orthorhombic Si1 Te2 [Ibam] was studied in rev-vdW-DF2, where its volume equals 33.6 Å^3/atom. monoclinic In1 Se1 [C2/m] (at a temperature of 300 K) was studied in r2SCAN+rVV10, where its phonon thermal conductivity in the a direction inside one 100 nm grain equals 3.1 W/m-K, its intragrain lattice thermal conductivity along b for a grain size of 100 nm equals 3.1 W/m-K and its c-axis lattice thermal conductivity of a single 100 nm grain equals 1.5 W/m-K. Within DFT-r2SCAN, V4Ni15Cu [P4/mmm] is found to have an electron occupation of the 3d subshell per vanadium atom of 3.9, an occupied V 3d band center relative to the Fermi level of -2.91 eV, an electron occupation of the 3d subshell per nickel atom of 8.8, an occupied Ni 3d band center relative to the Fermi level of -2.38 eV, an electron occupation of the 3d subshell per copper atom of 9.8 and an occupied Cu 3d band center relative to the Fermi level of -2.79 eV. tetragonal As1 Cr1 O1 Si1 [P4/nmm] was studied in DFT-r2SCAN (remark: has imaginary modes), where its minimum phonon frequency (negative if imaginary) equals -46 cm-1 and its highest phonon frequency ω<sub>max</sub> equals 594 cm-1. Within r2SCAN+rVV10, orthorhombic C1 Cs1 N1 Se1 [Pnma] is found to have a vibrational Helmholtz free energy at 50 K of 63 meV atom⁻¹, a vibrational Helmholtz free energy at 100 K of 56 meV atom⁻¹, a vibrational Helmholtz free energy at 200 K of 31 meV atom⁻¹, a vibrational Helmholtz free energy at 298 K of -4 meV atom⁻¹, a vibrational Helmholtz free energy at 600 K of -147 meV atom⁻¹ and a vibrational Helmholtz free energy at 1000 K of -392 meV atom⁻¹. Within r2SCAN+rVV10, a disordered solid solution of Ti<sub>0.75</sub>Sc<sub>0.25</sub>Te [P6<sub>3</sub>/mmc] is found to have a heat of formation of -0.94 eV/atom. monoclinic Br2 Ga1 [C2/m] (under 3 GPa) was studied in DFT (LDA), where its volume equals 26.2 Å^3/atom. tetragonal Al1 N4 P1 Zn2 [I-4] was studied in a search for surface states (r2SCAN), where its theoretical extension of empty surface states into the gap from the conduction band edge equals 0.60 eV, its theoretical energy by which filled surface states extend into the bandgap equals 1.16 eV and its theoretical total in-gap energy width of surface states equals 1.76 eV. Within r2SCAN+U, the (0001) surface of CoSnF6 [R-3] (ending in half a plane of Co over 3 F) is found to have a sphere-integrated magnetic moment of the topmost cobalt atoms of 2.61 μ_B. Within r2SCAN with hybrid band edges, Al<sub>0.9</sub>Hf<sub>0.1</sub>O<sub>1.33</sub>N<sub>0.15</sub>/GaN (remark: a learned potential made the glass; this method failed a lab check: barrier for electrons) is found to have a conduction band offset (CBO, barrier for electrons) of 2.149 eV. Within DFT-r2SCAN, MgLaAg2Cu2 [P-3m1] (on the lattice of MgLaAg2Zn2) is found to have an electronic DOS in a window of about ±0.2 eV centered on the Fermi energy of 0.416 states/eV per atom. Within DFT-HSE06, trigonal As1 Mo1 O6 Sr1 [P312] is found to have a frequency of the lowest Γ-point optical mode (negative values denote imaginary frequencies) of 112.1 cm-1. Within DFT-HSE06, interstitial H in BaAl2Ge2O8 [C2/c] is found to have a (+/-) CTL above the VBM of 4.36 eV and a (+/-) CTL below the CBM of 1.57 eV. K3AsS3 [P213] (at 300 K) was studied in r2SCAN+rVV10, where its lattice thermal conductivity equals 0.43 W/m-K, its κ<sub>L</sub> (isotopically pure) equals 0.44 W/m-K, its phonon thermal conductivity for a grain size of 100 nm equals 0.40 W/m-K, its phononic thermal diffusivity equals 0.32 mm²/s, its isochoric volumetric heat capacity equals 1.36 MJ/(m³ K) and its specific-heat-weighted anharmonic phonon linewidth in percent of frequency equals 5.6. Within DFT-HSE06, the (100) surface of BiSO [I4/mmm] (7.8 Å film) is found to have a surface EA of 3.34 eV. tetragonal B1 Ca1 Ni3 [P4mm] was studied in DFT-r2SCAN (remark: without LO-TO splitting), where its maximum zone-center phonon frequency (no LO-TO splitting) equals 503 cm-1.